formula & symmetry & method & remark & highest-frequency Γ mode without LO–TO splitting [cm^-1] \\
\hline
CaPdGe & No. 14 & r²SCAN & without LO-TO splitting & 248 \\
manganese gallate (MnGa$_{2}$O$_{4}$) & No. 82 & r2SCAN+U & without LO-TO splitting & 727 \\
Ga$_{5}$AlN$_{6}$ & No. 21 & PET-OMat-S (machine-learned potential) & without LO-TO splitting & 705 \\
Ca2Ag3Au & R-3m & r²SCAN & without LO-TO splitting & 193 \\